{"compound": "V2ReC", "space_group": "Cmcm", "method": "r²SCAN", "magnetic moment [μB per formula unit]": 0.00}
{"compound": "orthorhombic Y5Sn2Bi2", "space_group": "Cmce", "method": "r²SCAN+rVV10", "magnetic moment [μB per formula unit]": 1.02}
{"compound": "trolleite (Al4(PO4)3(OH)3)", "method": "r²SCAN", "magnetic moment [μB per formula unit]": 0.00}
{"compound": "MnNiInSn", "space_group": "F-43m", "method": "PBE", "remark": "another spin order may be lower", "magnetic moment [μB per formula unit]": 3.96}
{"compound": "rhombohedral CoMn2TiO6", "space_group": "R3", "method": "PBEsol", "magnetic moment [μB per formula unit]": 4.16}
{"compound": "Y2Co2Ga3", "space_group": "C2/m", "method": "r²SCAN", "magnetic moment [μB per formula unit]": 0.00}
{"compound": "tetragonal ZrMnAl5", "space_group": "P4/mmm", "method": "r²SCAN", "magnetic moment [μB per formula unit]": 0.00}
{"compound": "tetragonal CdMnSb2", "space_group": "P4/nmm", "method": "AM05", "magnetic moment [μB per formula unit]": 0.00}